DFT results

Within r2SCAN+U+rVV10, MgV$_2$I$_6$ (space group C2/m, monoclinic) is found to have a density of states effective mass of holes of 5.6 m_0, a N$_v$ at 300 K of 3.3e+20 cm⁻³ and a VB1–VB2 splitting in the spin channel of the VBM of 0.01 eV.
C$_{24}$H$_{26}$N$_2$O$_{14}$Zn$_2$ (space group P$\bar{1}$, triclinic) was studied in r2SCAN+rVV10, where its density of states effective mass of holes equals 10 m_0, its N$_v$ at 300 K equals 8e+20 cm⁻³ and its energy separation ΔE to the next valence band equals 0.93 eV.
Within r2SCAN+rVV10, Y$_2$I$_2$Cl (space group C2/m, monoclinic) is found to have a density of states effective mass of holes of 11 m_0, a N$_v$ at 300 K of 9.7e+20 cm⁻³ and an energy separation ΔE to the next valence band of 0.21 eV.
C$_7$H$_{14}$INaO$_6$ (space group C222$_1$, orthorhombic) was studied in r2SCAN+rVV10, where its density of states effective mass of holes equals 12 m_0, its N$_v$ at 300 K equals 1e+21 cm⁻³ and its energy separation ΔE to the next valence band equals 0.00 eV.
Within r2SCAN+rVV10, Sr$_2$SnI$_6$ (space group C2/m, monoclinic) is found to have a density of states effective mass of holes of 1.9 m_0, a N$_v$ at 300 K of 6.4e+19 cm⁻³ and an energy separation ΔE to the next valence band of 0.89 eV.
Within r2SCAN+rVV10, NaCHN$_4$·H$_2$O (space group Pmma, orthorhombic) is found to have a density of states effective mass of holes of 4.1 m_0, a N$_v$ at 300 K of 2.1e+20 cm⁻³ and an energy separation ΔE to the next valence band of 0.54 eV.
BiInSn$_2$S$_5$ (space group Cmc2$_1$, orthorhombic) was studied in r2SCAN+rVV10, where its density of states effective mass of holes equals 3.1 m_0, its N$_v$ at 300 K equals 1.4e+20 cm⁻³ and its energy separation ΔE to the next valence band equals 0.00 eV.